[r2SCAN+DMFT at 600 K with a fixed double counting] ZrNb2C3 [Immm]: share of the density of states projected onto magnetic ions at the poorer gap edge in dynamical mean-field theory (0 if there is no gap or a wide band sets it) = 0.00 %
[r2SCAN] LiGaO2 [Pna21]: bulk modulus B = 95 GPa
[PBEsol] HfZr5N6 [P4/mmm]: electron-phonon resistivity at 300 K = 12.0 μΩ·cm
[r2SCAN+rVV10] Sr8P5F [I-4]: formation energy per atom = -1.56 eV per atom
[r2SCAN+U] Ba3Sc2PuO9 [P-3m1]: cell volume per atom = 14.8 A^3/atom
[r2SCAN+rVV10] δ-germanium disulphide: lattice vibrational free energy at 50 K = 44 meV atom⁻¹, lattice vibrational free energy at 100 K = 40 meV atom⁻¹, lattice vibrational free energy at 200 K = 25 meV atom⁻¹, lattice vibrational free energy at 298 K = -1 meV atom⁻¹, lattice vibrational free energy at 600 K = -118 meV atom⁻¹, lattice vibrational free energy at 1000 K = -332 meV atom⁻¹
[GW (G0W0@r2SCAN)] lead(II) zirconate (PbZrO3) [R-3]: calculated band gap = 4.26 eV
[HSE06] Ba2LaRuO6 [C2/m]: calculated lowest direct bandgap = 2.54 eV
[r2SCAN+rVV10] Cs3Tl2Br5Cl2 [I4/mmm]: ħω_p = 2.35 eV, r.m.s. Fermi speed = 7.01 ×10⁵ m/s, product of electrical resistivity ρ and carrier mean free path λ = 63.6 ×10⁻¹⁶ Ω m², lowest Drude plasma frequency = 0.08 eV, largest principal plasma frequency = 2.88 eV, ρ × λ (best axis) = 42.4 ×10⁻¹⁶ Ω m²
[r2SCAN] Y8Co4PdSi4H3I7 [Cm]: formation energy per atom = -0.91 eV per atom
[r2SCAN+SOC] CuAl3Se5 [P1], mobile electrons: thermoelectric power (TEP) at 300 K with doping of 1e+18 per cubic centimetre = -298 uV/K, thermoelectric power (TEP) at 300 K with doping of 1e+19 per cubic centimetre = -137 uV/K, thermoelectric power (TEP) at 300 K with doping of 1e+20 per cubic centimetre = -94 uV/K, thermoelectric power (TEP) at 300 K with doping of 1e+21 per cubic centimetre = -29 uV/K
[r2SCAN] Sc5AgGa4 [P4/mmm] (remark: metallic, and in good metals electrons carry most of the heat): B/G = 2.27, vl = 5.02 km s⁻¹, shear sound velocity = 2.64 km s⁻¹, average sound velocity = 2.95 km s⁻¹, Debye temp. = 330 K, minimum lattice thermal conductivity = 0.81 W/mK
[r2SCAN] MgHf3N4 [Pm-3m]: cell volume per atom = 11.3 A^3/atom
[PBEsol] Rb3Cl2Br [P-3m1], fixed K3Cl2Br cell: avg. NN distance rNN = 3.157 Å, ⟨dNN⟩ (Rb site, 6-fold coordination) = 3.175 Å
[DD-RSH-CAM] C10H7I2NO3S [P-1]: calculated band gap = 4.86 eV
[RPA+ on r2SCAN's orbitals] lithium chloride (LiCl), Va_Li migration, rock-salt, 1- charge state: migration barrier for the shortest hop (3.61 Å) = 0.43 eV
[r2SCAN] CuBSeS [Cc]: dE_g/dT at 300 K = -0.06 meV/K, zero-point motion correction to the bandgap = -53 meV, vibrational correction to the energy gap at 300 K including zero-point motion = -58 meV, change in band gap from 0 to 300 K = -5 meV, directionally averaged high-frequency permittivity = 8.40
[r2SCAN] Heusler Co2MnSn, Co–Mn antisite pair, charge: 0: ΔE for site exchange of a nearby atom pair = 0.79 eV
[r2SCAN] Sr2UNpN6 [C2/m]: ⟨V_Bader⟩(Sr) = 17.1 Å³, ⟨V_Bader⟩(U) = 14.8 Å³, ⟨V_Bader⟩(Np) = 13.9 Å³, ⟨V_Bader⟩(N) = 14.6 Å³
[HSE06] Hf2ZrCo4As4 [Pm]: calculated band gap = 0.00 eV
[r2SCAN+rVV10] ordered Cd0.25Zn0.75Se [Amm2]: percent change in lattice parameter a per 1% change in volume = 0.35, per cent change in b-axis length for a unit-cell volume change of 1 per cent = 0.33, percentage lattice strain Δc/c at 1% volume dilatation = 0.31
[HSE06+SOC] ordered GaSe0.75S0.25 [P63mc], holes: thermoelectric power (TEP) at 300 K with doping of 1e+18 per cubic centimetre = 478 uV/K
[r2SCAN+rVV10] dibarium nitride (Ba2N) [R-3m], (0001) facet: work function = 3.18 eV
[r2SCAN+rVV10] AsSeCl [P21/c]: ⟨V_Bader⟩(As) = 19.2 Å³, ⟨V_Bader⟩(Se) = 28.8 Å³, ⟨V_Bader⟩(Cl) = 29.9 Å³
[PBEsol] Y3CoAl3Si2 [P-62m]: density of states within about 0.2 eV of the Fermi energy = 0.277 states/eV per atom, G_VRH = 78.07 GPa, polycrystalline Young's modulus (Hill) = 186.8 GPa, C11 = 182.1 GPa, C12 = 48.57 GPa, C13 = 67.98 GPa
[r2SCAN with HSE06's shift] a-Ta24.7Al5.4O69.9 (remark: a learned potential made the glass): calculated Tauc gap energy ET = 4.67 eV, n(633 nm) = 2.043
[HSE06] Np2Pd2In [P4/mbm], (100) facet, thickness t = 3.8 Å (remark: not the ground state): work function = 3.12 eV
[optB88-vdW] Zr2MoAu [P4/mmm]: density of states within about 0.2 eV of the Fermi energy = 0.789 states/eV per atom, mean Fermi velocity ⟨vF⟩ = 3.938 10⁵ m/s
[r2SCAN] Ti4PbC3 [P63/mmc]: bulk modulus B = 175 GPa
[r2SCAN+rVV10] TlCuRuCl6 [P21]: Cu-site μ_spin magnitude (incl. SOC) = 0.47 Bohr magnetons, Ru-site μ_spin magnitude (incl. SOC) = 0.82 Bohr magnetons, net μ_spin (SOC) = 1.99 μB per formula unit
[r2SCAN+rVV10] hexagonal WN (0001) on a rhombohedral Al2O3 (0001) substrate (remark: this method failed a lab check: work of separation): work of separation (WoS) = 2.27 J/m²
[r2SCAN+rVV10] Cs2AgLaCl6 [Fm-3m]: calculated band gap = 3.99 eV